AgAu2Sn3 (Pnma, orthorhombic); r2SCAN; energy above hull 59 meV/atom; cohesive energy 3.29 eV/atom; states at Fermi level 0.33 per eV per atom; unenhanced Sommerfeld coefficient 4.74 mJ/(mol K²); density 10.58 g/cm³; formation energy with spin-orbit coupling -0.038 eV/atom
Mg7Cu (P-6m2, hexagonal); r2SCAN; energy above hull 73 meV/atom; cohesive energy 1.95 eV/atom; states at Fermi level 0.32 per eV per atom; unenhanced Sommerfeld coefficient 6.08 mJ/(mol K²); density 2.37 g/cm³
Pt7Pd2 (P-62m, hexagonal); PBEsol+DMFT; electronic heat capacity coefficient γ 41.823 mJ/(mol K²)
Ca3MgZn8 (R3m, rhombohedral); r2SCAN; energy above hull 40 meV/atom; cohesive energy 1.89 eV/atom; states at Fermi level 0.40 per eV per atom; unenhanced Sommerfeld coefficient 11.3 mJ/(mol K²); density 4.93 g/cm³
La2Ni17 (R-3m, rhombohedral), at the lattice parameters of La2Fe17; PBEsol+DMFT; electronic heat capacity coefficient γ 225.9 mJ/(mol K²)
Rh2ZrAl (P4/mmm, tetragonal); r2SCAN; energy above hull 87 meV/atom; cohesive energy 6.00 eV/atom; states at Fermi level 0.51 per eV per atom; unenhanced Sommerfeld coefficient 4.76 mJ/(mol K²); density 8.75 g/cm³
Sr2SeTe (R-3m, rhombohedral); PET-OMAD-S (machine-learned potential); entropy at 298.15 K 174.40 J/(mol K)
TaCo2B4 (Immm, orthorhombic); r2SCAN; vibrational entropy (50 K) 2.8 J/(mol K); vibrational entropy (100 K) 18.2 J/(mol K); vibrational entropy (200 K) 60.9 J/(mol K); vibrational entropy (298 K) 102.2 J/(mol K); vibrational entropy (600 K) 199.5 J/(mol K); vibrational entropy (1000 K) 282.8 J/(mol K)
Mg2Pd5Zn (Pbam, orthorhombic); r2SCAN; energy above hull 0.0 meV/atom; cohesive energy 3.79 eV/atom; states at Fermi level 0.26 per eV per atom; unenhanced Sommerfeld coefficient 4.88 mJ/(mol K²); density 8.99 g/cm³
Sc6AuGa3 (P21/m); r2SCAN; energy above hull 95 meV/atom; cohesive energy 4.19 eV/atom; states at Fermi level 0.60 per eV per atom; unenhanced Sommerfeld coefficient 14.1 mJ/(mol K²); density 5.54 g/cm³; formation energy with spin-orbit coupling -0.592 eV/atom
Sn4AsTe7 (P-3m1, trigonal); r2SCAN+rVV10; energy above hull 8 meV/atom; cohesive energy 3.06 eV/atom; states at Fermi level 0.39 per eV per atom; unenhanced Sommerfeld coefficient 10.9 mJ/(mol K²); density 6.44 g/cm³; formation energy with spin-orbit coupling -0.184 eV/atom
gadolinium niobate (GdNbO4) (P2/c, monoclinic); r2SCAN; isochoric heat capacity (50 K) 16.8 J/(mol K); isochoric heat capacity (100 K) 48.0 J/(mol K); isochoric heat capacity (200 K) 91.8 J/(mol K); isochoric heat capacity (298 K) 114.6 J/(mol K); isochoric heat capacity (600 K) 138.6 J/(mol K); isochoric heat capacity (1000 K) 145.2 J/(mol K)
TiNiCuAl (F-43m, cubic); PBEsol+DMFT; electronic heat capacity coefficient γ 5.320 mJ/(mol K²)
imiterite (Ag2HgS2) (P21/c, monoclinic); r2SCAN+rVV10, harmonic; top of the phonon spectrum by r2SCAN 346 cm⁻¹; vibrational entropy at 298 K by r2SCAN 221.0 J/(mol K); most imaginary phonon (negative, or 0 if there is none) by r2SCAN 0 cm⁻¹; root-mean-square displacement of Ag along one axis at 0 K by r2SCAN 0.0551 Å; mean frequency of Ag's vibrations by r2SCAN 72 cm⁻¹; mean force constant of Ag by r2SCAN 50 N/m
La3RuC4 (C2/m); r2SCAN; energy above hull 34 meV/atom; cohesive energy 6.40 eV/atom; states at Fermi level 0.43 per eV per atom; unenhanced Sommerfeld coefficient 8.16 mJ/(mol K²); density 6.61 g/cm³
YSb4Te7 (P-3m1, trigonal); r2SCAN+rVV10; energy above hull 74 meV/atom; cohesive energy 3.13 eV/atom; states at Fermi level 0.36 per eV per atom; unenhanced Sommerfeld coefficient 10.2 mJ/(mol K²); density 6.19 g/cm³; formation energy with spin-orbit coupling -0.373 eV/atom
La2IrAgGa (P21/m, monoclinic); r2SCAN; energy above hull 75 meV/atom; cohesive energy 4.74 eV/atom; states at Fermi level 0.72 per eV per atom; unenhanced Sommerfeld coefficient 8.55 mJ/(mol K²); density 8.67 g/cm³; formation energy with spin-orbit coupling -0.592 eV/atom
VMo (Cmmm, orthorhombic); r2SCAN; lowest optical phonon at the zone centre (negative if imaginary) 240.8 cm⁻¹; mean linear thermal expansion coefficient at 300 K 5.985 10⁻⁶/K; mean Grüneisen parameter at 300 K 1.572; heat capacity at constant pressure at 300 K 46.98 J/(mol K); entropy at 298.15 K 53.02 J/(mol K)
ScIn(AsO4)2 (I-4m2, tetragonal); r2SCAN; vibrational entropy (50 K) 11 J/(mol K); vibrational entropy (100 K) 50 J/(mol K); vibrational entropy (200 K) 142 J/(mol K); vibrational entropy (298 K) 221 J/(mol K); vibrational entropy (600 K) 394 J/(mol K); vibrational entropy (1000 K) 536 J/(mol K)
rocksalt rubidium hydride (RbH) (Fm-3m, cubic); r2SCAN (remark: doubtful); mean linear thermal expansion coefficient at 300 K 35.64 10⁻⁶/K; mean Grüneisen parameter at 300 K 1.091; heat capacity at constant pressure at 300 K 40.22 J/(mol K); entropy at 298.15 K 62.84 J/(mol K)
AgPtF6 (P-1, triclinic); r2SCAN; vibrational entropy (50 K) 30.4 J/(mol K); vibrational entropy (100 K) 76.0 J/(mol K); vibrational entropy (200 K) 156.8 J/(mol K); vibrational entropy (298 K) 218.4 J/(mol K); vibrational entropy (600 K) 344.0 J/(mol K); vibrational entropy (1000 K) 442.4 J/(mol K)
Y5Mn2Te2 (Cmcm); r2SCAN+rVV10; energy above hull 15 meV/atom; cohesive energy 4.47 eV/atom; states at Fermi level 0.51 per eV per atom; unenhanced Sommerfeld coefficient 10.89 mJ/(mol K²); density 5.67 g/cm³; formation energy with spin-orbit coupling -0.726 eV/atom
Y3Fe13B2 (P6/mmm, hexagonal); r2SCAN; energy above hull 28 meV/atom; cohesive energy 4.85 eV/atom; states at Fermi level 0.41 per eV per atom; unenhanced Sommerfeld coefficient 17.6 mJ/(mol K²); density 6.83 g/cm³
La2Ge5 (Cmmm); r2SCAN; energy above hull 93 meV/atom; cohesive energy 4.46 eV/atom; states at Fermi level 0.29 per eV per atom; unenhanced Sommerfeld coefficient 4.83 mJ/(mol K²); density 6.42 g/cm³
Cd2OS (Cmc21, orthorhombic); r2SCAN; isochoric heat capacity (50 K) 32.4 J/(mol K); isochoric heat capacity (100 K) 56.8 J/(mol K); isochoric heat capacity (200 K) 80.8 J/(mol K); isochoric heat capacity (298 K) 89.6 J/(mol K); isochoric heat capacity (600 K) 97.2 J/(mol K); isochoric heat capacity (1000 K) 98.8 J/(mol K)
BaAg3Sn2 (C2/m, monoclinic); r2SCAN; energy above hull 62 meV/atom; cohesive energy 3.16 eV/atom; states at Fermi level 0.50 per eV per atom; unenhanced Sommerfeld coefficient 7.02 mJ/(mol K²); density 7.45 g/cm³; formation energy with spin-orbit coupling -0.297 eV/atom
Hf6BBi2 (P-62m); r2SCAN; energy above hull 0.0 meV/atom; cohesive energy 5.76 eV/atom; states at Fermi level 0.29 per eV per atom; unenhanced Sommerfeld coefficient 6.21 mJ/(mol K²); density 13.46 g/cm³; formation energy with spin-orbit coupling -0.304 eV/atom
La3InSn4 (Fmm2); r2SCAN; energy above hull 0.0 meV/atom; cohesive energy 4.23 eV/atom; states at Fermi level 0.17 per eV per atom; unenhanced Sommerfeld coefficient 3.20 mJ/(mol K²); density 7.04 g/cm³; formation energy with spin-orbit coupling -0.829 eV/atom
Cu8Au2Si (C2/m, monoclinic); r2SCAN; energy above hull 32 meV/atom; cohesive energy 3.91 eV/atom; states at Fermi level 0.31 per eV per atom; unenhanced Sommerfeld coefficient 7.9 mJ/(mol K²); density 11.05 g/cm³; formation energy with spin-orbit coupling -0.036 eV/atom
Sc2V3Si4 (P21/c, monoclinic); r2SCAN; energy above hull 0.0 meV/atom; cohesive energy 5.30 eV/atom; states at Fermi level 0.45 per eV per atom; unenhanced Sommerfeld coefficient 9.54 mJ/(mol K²); density 4.42 g/cm³
Gd3NiAlS7 (P63); r2SCAN; vibrational entropy (50 K) 37 J/(mol K); vibrational entropy (100 K) 115 J/(mol K); vibrational entropy (200 K) 258 J/(mol K); vibrational entropy (298 K) 361 J/(mol K); vibrational entropy (600 K) 560 J/(mol K); vibrational entropy (1000 K) 710 J/(mol K)
Ti3Se (Cmcm, orthorhombic); PBEsol+DMFT; electronic heat capacity coefficient γ 8.852 mJ/(mol K²)